DFT results

r2SCAN+U gives Rb2WClF6 [P1] a mean Bader basin volume (Rb) of 27.1 Å³, a mean Bader basin volume (W) of 9.6 Å³, a mean Bader basin volume (Cl) of 37.2 Å³ and a mean Bader basin volume (F) of 16.5 Å³.
DFT (r2SCAN) predicts that Sr2LaPt [P4/nmm] has a mean Bader basin volume (Sr) of 51.4 Å³, a mean Bader basin volume (La) of 25.6 Å³ and a mean Bader basin volume (Pt) of 37.7 Å³.
DFT (r2SCAN) predicts that Zr4Cu3P8 [P-4m2] has a mean Bader basin volume (Zr) of 12.9 Å³, a mean Bader basin volume (Cu) of 11.8 Å³ and a mean Bader basin volume (P) of 18.6 Å³.
DFT (r2SCAN) gives BaYF5 [P-1] a mean Bader basin volume (Ba) of 22.8 Å³, a mean Bader basin volume (Y) of 11.8 Å³ and a mean Bader basin volume (F) of 13.7 Å³.
r2SCAN+U gives olivine LiFeAsO4 [Pnma] a mean Bader basin volume (Li) of 3.2 Å³, a mean Bader basin volume (Fe) of 10.1 Å³, a mean Bader basin volume (As) of 7.6 Å³ and a mean Bader basin volume (O) of 14.4 Å³.
r2SCAN+rVV10 predicts that AgScI4 [P2/m] has a mean Bader basin volume (Ag) of 20.5 Å³, a mean Bader basin volume (Sc) of 11.5 Å³ and a mean Bader basin volume (I) of 44.2 Å³.
DFT (r2SCAN) predicts that HfTa2P [Cmcm] has a mean Bader basin volume (Hf) of 14.9 Å³, a mean Bader basin volume (Ta) of 17.9 Å³ and a mean Bader basin volume (P) of 18.0 Å³.
DFT (r2SCAN) gives Pt6B [Fddd] a mean Bader basin volume (Pt) of 16.0 Å³ and a mean Bader basin volume (B) of 4.8 Å³.
r2SCAN+rVV10 predicts that InZrBr5 [C2/c] has a mean Bader basin volume (In) of 31.5 Å³, a mean Bader basin volume (Zr) of 12.9 Å³ and a mean Bader basin volume (Br) of 36.2 Å³.
r2SCAN+rVV10 gives Sr7Br2Cl12 [P-6] a mean Bader basin volume (Sr) of 18.6 Å³, a mean Bader basin volume (Br) of 41.9 Å³ and a mean Bader basin volume (Cl) of 28.4 Å³.
DFT (r2SCAN) predicts that BiRuO4 [P21/c] has a mean Bader basin volume (Bi) of 16.8 Å³, a mean Bader basin volume (Ru) of 10.1 Å³ and a mean Bader basin volume (O) of 12.2 Å³.
r2SCAN+U predicts that NaCuF3 (sodium copper trifluoride) [P21/c] has a mean Bader basin volume (Na) of 8.0 Å³, a mean Bader basin volume (Cu) of 8.9 Å³ and a mean Bader basin volume (F) of 13.7 Å³.
DFT (r2SCAN) gives CaGaAl [C2/m] a mean Bader basin volume (Ca) of 14.7 Å³, a mean Bader basin volume (Ga) of 29.9 Å³ and a mean Bader basin volume (Al) of 20.3 Å³.
DFT (r2SCAN) predicts that CaMg2Au2Al2 [R-3m] has a mean Bader basin volume (Ca) of 14.6 Å³, a mean Bader basin volume (Mg) of 6.7 Å³, a mean Bader basin volume (Au) of 43.6 Å³ and a mean Bader basin volume (Al) of 14.7 Å³.
DFT (r2SCAN) predicts that Ta2VIr [Fm-3m] has a mean Bader basin volume (Ta) of 14.4 Å³, a mean Bader basin volume (V) of 11.8 Å³ and a mean Bader basin volume (Ir) of 22.0 Å³.
DFT (r2SCAN) predicts that G-phase Zr6Ni16Ge7 has a mean Bader basin volume (Zr) of 14.5 Å³, a mean Bader basin volume (Ni) of 12.6 Å³ and a mean Bader basin volume (Ge) of 14.1 Å³.